Computed values

1. cesium rubidium potassium chloride CsRbK2Cl4 [P2/m]: PET-MAD-S 1.6 (machine-learned potential) formation energy per atom -2.24 eV per atom